With r2SCAN meta-GGA, we obtain for tetragonal Ba₅Ca₄ (I4/mmm) a unit cell volume of 1003 Å³ and a number of atoms in the cell of 18.